When interstitial germanium (Geᵢ) diffusion in GaP (q=+2) is calculated with RPA+ on r²SCAN's orbitals, the energy barrier for migration in three dimensions is 1.19 eV.

We ran CCSD(T) embedded in RPA+ on interstitial nitrogen (Nᵢ) diffusion in ZrO₂ (tetragonal, q=+3) (remark: The lowest form's or the saddle's largest moves, in the smaller cell and then in HSE06, add up to over 0.8 Å, so HSE06's value is less sure; In earlier runs, with structures that HSE06 relaxed itself, its barrier was 1.01 eV, so r2SCAN's may not suit this or the later methods; this method missed its lab check) and found that its energy barrier for migration in three dimensions is 0.95 eV.

We ran HSE06 on nitrogen vacancy hopping in AlN (q=+3) (remark: not checked against measurements) and found that its migration barrier for a nearest-neighbor hop of 3.07 Å is 3.05 eV.

When interstitial tantalum (Taᵢ) diffusion in Si₃N₄ (β-phase, q=+2, unpaired electrons: 3) is calculated with RPA+ on HSE06's orbitals (remark: this method missed its lab check), the migration energy E_m parallel to [0 0 1] is 1.83 eV.

When diffusion of the Mn_{Ta}-V_{Ta} complex in Ta [Im3̄m] (bcc) is calculated with r²SCAN, the 3D migration energy barrier E_m is 1.09 eV, the highest transition-state energy among solute hops is 1.09 eV, the diffusion activation energy is 3.87 eV, the monovacancy formation energy is 3.05 eV and the E_b(sol–vac) (attraction positive) is 0.26 eV.

When interstitial palladium (Pdᵢ) diffusion in Al₂O₃ (corundum, q=0) is calculated with RPA+ on HSE06's orbitals (remark: r2SCAN's value in the smaller cell, where this and the later corrections are taken, differs from the larger cell's by 0.24 eV; this method missed its lab check), the activation energy for migration in the (0 0 1) plane is 1.70 eV.

We ran RPA+ on r²SCAN's orbitals on interstitial copper (Cuᵢ) diffusion in YF₃ (orthorhombic, q=+2, unpaired electrons: 1) (remark: this method missed its lab check) and found that its migration energy E_m parallel to [0 1 0] is 1.82 eV.

We ran HSE06 on He migration by the interstitial mechanism in SiC [P63mc] (4H, charge 0) and found that its (0 0 1) in-plane migration barrier is 2.14 eV.